When ZrCo (Pm-3m) is measured, the density is 7.7 g/cm³. Within r2SCAN, ZrCo (Cmcm) is found to have an energy above hull of 106 meV/atom, a cohesive energy of 5.42 eV/atom, a states at Fermi level of 0.68 per eV per atom, an unenhanced Sommerfeld coefficient of 3.22 mJ/(mol K²) and a density of 7.60 g/cm³.